We ran r²SCAN on SrYMgIn (space group F-43m) and found that its ε′(633 nm) is -4.8 and its optical dielectric constant (imaginary part, 633 nm) is 19.
We ran r²SCAN on tetragonal Zr2Pd2InBi (space group I-42d) and found that its electron effective mass in the ab plane is 0.60 mₑ and its electron mass parallel to the c-axis is 0.61 mₑ.
We ran r²SCAN on a TiN contact on AlP(001) and found that its energy per unit interface area is 1.96 J/m^2.
We ran optB88-vdW on VCoGe (space group Pnma) (-1.6% biaxial strain in the (001) plane) (remark: doubtful: the average over energy may be far from the value at the Fermi level itself, and can even change the other way) and found that its D(E) averaged from about 0.4 eV below to about 0.4 eV above EF is 0.901 states/eV per atom.
When tetragonal Ag2Au9Ge (space group P4/mmm) is calculated with r²SCAN, the unscreened Drude plasma energy is 5.78 eV, the smallest eigenvalue of the unscreened plasma frequency tensor is 5.53 eV, the −ε′/ε″ (633 nm) is 1.2, the solar-weighted absorptance of an optically thick sample is 25 %, the light transmittance τv of a 10 nm layer is 37 % and the hyperbolic bandwidth is 0.00 eV.
We ran r²SCAN on YbH2 (space group Fm-3m) and found that its elastic tensor component C11 is 112 GPa, its elastic tensor component C12 is 30.2 GPa and its elastic tensor component C44 is 51.2 GPa.
When a substitutional Mn impurity at the In site in orthorhombic SrIn2Se4 (space group Fddd) (site 32h at 0.09 0.0 0.95) is calculated with HSE06, the (1+/0) level relative to the valence band maximum is 0.12 eV, the donor ionization energy (1+/0) is 2.43 eV, the acceptor ionization energy (0/1−) is 0.63 eV and the (0/1−) level's depth below the conduction band minimum is 1.93 eV.
When a substitutional F impurity at the O site next to a substitutional Ta impurity at the Sn site in rutile SnO2 (space group P42/mnm) is calculated with HSE06, the binding energy (F_O^{1+} + Ta_Sn^{1+} -> (F_O–Ta_Sn)^{2+}, positive if bound) is -0.37 eV.
When Gd5Sn3 (space group P63/mcm) is calculated with r²SCAN, the mean atoms-in-molecules (AIM) charge on Gd is 1.25 e and the mean atoms-in-molecules (AIM) charge on Sn is -2.08 e.
We ran r2SCAN+rVV10 on ScGaTe3 (space group Pnma) and found that its mean atoms-in-molecules (AIM) charge on Sc is 1.69 e, its mean atoms-in-molecules (AIM) charge on Ga is 0.65 e and its mean atoms-in-molecules (AIM) charge on Te is -0.78 e.
We ran LDA on hexagonal TaAu2 (space group P6/mmm) and found that its D(E) averaged from about 0.4 eV below to about 0.4 eV above EF is 0.305 states/eV per atom and its ω_max(Γ) of the simulation cell is 200.9 cm⁻¹.
When Im-3m Nb(110) on Ia-3d Y3Al5O12(110) is calculated with r2SCAN+rVV10 with HSE06 band edges (remark: this method failed a lab check: a barrier's change between two metals on one substrate), the n-type barrier height is 1.78 eV and the p-type barrier height is 4.47 eV.